[r2SCAN with HSE06 band edges] KSi2P3 (space group C2/c), interstitial H, in the growth that favours it most: formation energy with Fermi level in mid gap = 0.59 eV
[r2SCAN+rVV10 with HSE06 band edges] barium tritelluride (space group P-421m), interstitial H, under the most favorable growth conditions for the defect (remark: further charges may be stable): formation energy with Fermi level in mid gap = 1.65 eV
[r2SCAN+rVV10 with HSE06 band edges] hexagonal gallium monotelluride, vacant Te site, under the most favorable growth conditions for the defect: formation energy with Fermi level in mid gap = 1.97 eV
[r2SCAN with HSE06 band edges] brownmillerite-type C2A, native O interstitial, under the most favorable growth conditions for the defect (remark: further charges may be stable): formation energy with Fermi level in mid gap = -0.45 eV
[r2SCAN+rVV10 with HSE06 band edges] C10H8N6Se2Zn (space group Cmce), S on N's site, site 8f at 0 0.1 0.86, in equilibrium with the phases into which the crystal would decompose: formation energy with Fermi level in mid gap = 1.80 eV
[r2SCAN+rVV10 with HSE06 band edges] Cd2ZnSe3 (space group Imm2), In incorporated on the Cd sublattice, under the most favorable growth conditions for the defect: formation energy with Fermi level in mid gap = -0.31 eV
[r2SCAN+rVV10 with HSE06 band edges] MgCdGe2As4 (space group I-4), Li on Mg's site, in the growth that favours it most: formation energy with Fermi level in mid gap = 0.52 eV
[r2SCAN+rVV10 with HSE06 band edges] Mg3Te2Se (space group Cc), I incorporated on the Te sublattice, 4a site (0.39, 0.25, 0.64), most favorable growth conditions for the defect: formation energy with Fermi level in mid gap = -0.04 eV
[r2SCAN with HSE06 band edges] ScWN3 (space group R3c), native Sc interstitial, in equilibrium with the host's decomposition products (remark: further charges may be stable): formation energy with Fermi level in mid gap = 1.20 eV
[r2SCAN+rVV10 with HSE06 band edges] Sr2ZnP2 (space group Ibam), Zn on Sr's site, in the growth that favours it most (remark: further charges may be stable): formation energy with Fermi level in mid gap = 1.60 eV
[r2SCAN+rVV10 with HSE06 band edges] Sb2S3 (space group C2/m), Al on Sb's site, site 4i at 0.25 0 0.68, in the growth that favours it most (remark: further charges may be stable): formation energy with Fermi level in mid gap = 0.86 eV
[r2SCAN+rVV10 with HSE06 band edges] ordered W0.5Mo0.5S2 (space group Cmm2), N incorporated on the S sublattice, Wyckoff position 4e (0, 0.38, 0.83), at the chemical potential limit most favorable to the defect: formation energy with Fermi level in mid gap = 0.98 eV